Li₂Zn₃Mo₄N₈ [R3̄m, no. 166]
functional: PBEsol
unit cell volume (hexagonal axes, Z = 3): 478.4 Å³

Pd₂Te₃ [R3̄, no. 148]
functional: MS-PBEl
cell volume V (hexagonal axes, Z = 6): 712.9 Å³

Ni₆SiO₈ [Fm3̄m, no. 225]
functional: r²SCAN+U
unit-cell volume (Z = 4): 568.2 Å³

TaNb₄VN₆ [P6̄, no. 174]
functional: r²SCAN
unit-cell volume (12 atoms): 133.1 Å³